Within PBE, titanium orthosilicate (space group I-4) ((110) in-plane biaxial strain of -0.5%) (remark: doubtful: differences from other cells or methods may come from unequal k-meshes, smearings or other settings) is found to have a conduction-band effective mass of 3.94 mₑ.
In the lab, TiO2 (phase not stated) shows a shear modulus of 115 GPa and a Young's modulus of 283 GPa (298 K, isotropic average from single-crystal elastic constants). In the lab, TiO2 (rutile, P42/mnm) shows a Poisson's ratio of 0.277 (single crystal, 298 K, Hill average from single-crystal constants, ultrasonic pulse). cubic titanium(IV) oxide (space group Fm-3m) was studied in PBEsol, where its G_Hill equals 87.59 GPa, its isotropic Young's modulus in the Voigt–Reuss–Hill (VRH) scheme equals 237.2 GPa, its energy relative to anatase equals 255.1 meV per atom and its VRH Poisson's ratio equals 0.354.
AcThTaO6 (space group Cmc2_1) was studied in HSE06, where its calculated energy band gap equals 4.54 eV.
Ba5Nb4S15 (space group P6_3/mmc) was studied in HSEsol, where its crystallographic density D_x equals 4.53 g/cm^3 and its formation energy with respect to competing phases equals 24 meV per atom.
KWSbO6 (space group Cmc2_1) was studied in HSE06, where its calculated energy band gap equals 3.80 eV.
Within PBE, lithium aluminium oxide (space group R3m) is found to have a static dielectric constant of 10.4.
Within HSE06, Lu2AgCuSe4 (space group P2/m) is found to have a calculated energy band gap of 2.05 eV.
Within the RPA on formation and cohesion (on PBEsol's orbitals), lithium calcium germanate (space group I-42m) is found to have a cohesive energy E_coh from ACFDT-RPA of 4.68 eV per atom and a RPA energy of formation ΔE_f of -2.47 eV per atom.